At the DFT-r2SCAN level, Ti2GaP3 [P-6m2] shows a unit-cell volume (6 atoms) of 97.01 Å³ and a volume per atom of 16.17 Å³.
According to DFT-r2SCAN, BeNi3YB [P6/mmm, No. 191] has a volume of the conventional unit cell (Z = 2) of 140.3 Å³ and a volume per atom of 11.69 Å³.
According to DFT (LDA), elemental thallium [P6_3/mmc, No. 194] has a cell volume V of 54.09 Å³ and a number of atoms in the cell of 2.
At the DFT-r2SCAN level, AlWZr2N4 [Cm, No. 8] shows a unit-cell volume (Z = 2) of 177.6 Å³ and a volume per atom of 11.10 Å³.
According to DFT-r2SCAN, Cu2CdGeTeSe3 [Cm, No. 8] has a cell volume V of 390.7 Å³, a number of atoms in the cell of 16 and a volume per atom of 24.42 Å³.
According to DFT-r2SCAN, alpha-cristobalite silicon(IV) oxide [P4_12_12, No. 92] has a cell volume V (12 atoms) of 171.8 Å³.
According to r2SCAN+rVV10, KTa2Te4 [C2/m] has a volume of the conventional unit cell (14 atoms) of 413.7 Å³ and a volume per atom of 29.55 Å³.
At the DFT-PBE level, CaB6 [Pm-3m] shows a conventional cell volume of 71.18 Å³ and a number of atoms in the cell of 7.